Computed values

DFT (PBEsol) predicts that InAlPo2 (I4/mcm) has a cell volume V of 491.5 Å³, a number of formula units Z of 4 and a volume per atom of 30.72 Å³. N12 gives Pb2Cd2SeSTe2 (Pm) a volume of the conventional unit cell of 221.7 Å³ and a number of formula units Z of 1. DFT (r2SCAN) gives Zr3Pt (Pm-3n) a unit cell volume (8 atoms) of 161.2 Å³. PET-OMAD-S (machine-learned potential) gives SnBi2Te4 (F222) a unit-cell volume (28 atoms) of 949.8 Å³ and a volume per atom of 33.92 Å³. DFT (PBEsol) predicts that Sn2Au4SbBi (I4/mmm) has a unit-cell volume (Z = 2) of 371.2 Å³ and a volume per atom of 23.20 Å³. DFT (r2SCAN) predicts that HfZr3Se8 (P-4m2) has a unit cell volume of 288.2 Å³ and a number of formula units Z of 1. WC gives WZ aluminum arsenide a cell volume of 91.74 Å³ and a number of atoms in the cell of 4. DFT (r2SCAN) gives Na2InGaSe4 (Amm2) a volume of the unit cell of 455.7 Å³, a number of atoms in the cell of 16 and a volume per atom of 28.48 Å³.